At the HSE06 level, tetragonal KTlIn<sub>2</sub>TeSe<sub>3</sub> (space group P4/mbm) shows a calculated minimum vertical gap between the valence and conduction bands of 1.85 eV. At the r²SCAN level, orthorhombic NbNi<sub>2</sub>B<sub>2</sub> (space group Cmc2<sub>1</sub>) shows a shear modulus μ of 151 GPa, an elastic modulus (E) of 383 GPa, a Poisson's coefficient ν of 0.27, a crystal density of 7.92 g/cm³, a bulk modulus B of 280 GPa and a universal elastic anisotropy index of 0.28. According to r²SCAN, VMoCr2 (space group Fm-3m, No. 225) has a bare conduction-electron plasma energy E<sub>p</sub> of 5.70 eV, a lowest-energy plasmon of 10.79 eV, an absorptance averaged over the solar spectrum in the opaque limit of 40 %, a visible transmittance T<sub>vis</sub> at a film thickness of 10 nm of 10 % and a mean imaginary dielectric constant ε₂ due to interband transitions at wavelengths of 800 to 2500 nm of 24. According to r²SCAN, tetragonal YAu<sub>2</sub>Si<sub>2</sub> (space group I4/mmm) has a ρ (I ∥ a) at 300 K of 18 μΩ-cm and a c-axis resistivity at 300 K of 17 μΩ-cm. According to r²SCAN+U, Sr2Co(SeO3)3 (space group P-1) (at 300 K) has a phonon frequency below which 50% of the heat is carried for a grain size of 100 nm of 40 cm^-1 and a phonon frequency below which 90% of the heat is carried for a grain size of 100 nm of 129 cm^-1. At the r²SCAN+rVV10 shifted to the HSE06 gap level, tetragonal Na<sub>2</sub>SnTeS<sub>4</sub> (space group I-4) shows a long-wavelength refractive index of 2.58, an ion-clamped dielectric constant of 6.68, a refractive index at 589 nm of 2.87, a birefringence in the long-wavelength limit of 0.512, an optical anisotropy Δn (589 nm) of 0.697 and a threshold energy for direct absorption of 1 per micrometer of 2.66 eV. According to r²SCAN, La2Rh4PtSn3 (space group P-4m2) has a cell volume per atom of 21.1 Å3/atom. According to r²SCAN, La4IrSi3 (space group Pmm2) has a C<sub>11</sub> of 104 GPa, a C<sub>12</sub> of 58.0 GPa, a C<sub>13</sub> of 61.6 GPa, a C<sub>22</sub> of 111 GPa, a C<sub>23</sub> of 48.0 GPa and a C<sub>33</sub> of 82.6 GPa. At the r²SCAN level, Na2SrOsO6 (space group P21/c) shows a ⟨V<sub>Bader</sub>⟩(Na) of 8.5 Å3, a ⟨V<sub>Bader</sub>⟩(Sr) of 17.0 Å3, a ⟨V<sub>Bader</sub>⟩(Os) of 8.8 Å3 and a ⟨V<sub>Bader</sub>⟩(O) of 15.3 Å3. At the r²SCAN level, rhombohedral ScCuSb (space group R3m) shows a crystal density of 6.39 g/cm³, an atomization energy per atom of 4.20 eV/atom and a Fermi-level density of states of 0.132 per eV per atom. According to r²SCAN, monoclinic Au<sub>6</sub>Al<sub>2</sub>Ge (space group C2/m) has a CIELAB lightness of 87, a CIELAB red-green coordinate a* of 1, a CIELAB b* of 4 and a CIELAB chroma C* of 4. At the r²SCAN+U level, triclinic NiV<sub>9</sub>O<sub>15</sub> (space group P-1) shows a bulk modulus of 225 GPa. At the r²SCAN+rVV10 level, monoclinic CsTl<sub>2</sub>U<sub>3</sub>S<sub>8</sub> (space group Cm) shows a net magnetization of 0.36 μB per atom. At the PBEsol level, monoclinic W<sub>2</sub>Ir<sub>3</sub>Co<sub>3</sub> (space group Pm) shows a cell volume per atom of 12.9 Å3/atom. At the r²SCAN+rVV10 level, melt-quenched amorphous Si<sub>17.5</sub>Y<sub>13.6</sub>B<sub>7.8</sub>O<sub>48.8</sub>N<sub>12.2</sub> (remark: a learned potential made the glass) shows a P-wave velocity V<sub>P</sub> of 5.82 km/s and a shear-wave velocity V<sub>S</sub> of 3.08 km/s. According to r²SCAN+SOC, a neutral Au vacancy defect (VAu) in cubic Mg<sub>2</sub>RhAu (space group Fm-3m) (supercell size: 32 atoms) has a density of states within about 0.4 eV of the Fermi energy of 0.359 states/eV per atom.